First-principles data

non-crystalline Si0.73Al0.27O0.61N0.84 by r²SCAN+rVV10 (remark: a learned potential made the glass) → harmonic heat capacity (100 K) 0.190 J/(g K), harmonic heat capacity (150 K) 0.347 J/(g K), harmonic heat capacity (200 K) 0.490 J/(g K), harmonic heat capacity (250 K) 0.614 J/(g K), harmonic heat capacity (300 K) 0.717 J/(g K), harmonic heat capacity (400 K) 0.871 J/(g K)
Zn3Sb2 [C2/m] by r²SCAN + spin-orbit coupling (remark: The undoped crystal's own electrons and holes change the coefficient by 10 μV/K or more up to 10²⁰ per cm³ at 300 K, up to 10²⁰ at 600 K and up to 10²⁰ at 900 K, and the second set's often at heavier doping and lower temperature too. Those values, of which some even have their sign reversed, hang on the overlap, and on giving electrons and holes the same relaxation time. r2SCAN can close a real gap. HSE06 gives these bands no gap) → undoped conductivity over relaxation time (third, 300 K) 2.0 ×10¹⁸ per Ω m s, undoped conductivity over relaxation time (third, 600 K) 2.5 ×10¹⁸ per Ω m s, undoped conductivity over relaxation time (third, 900 K) 3.6 ×10¹⁸ per Ω m s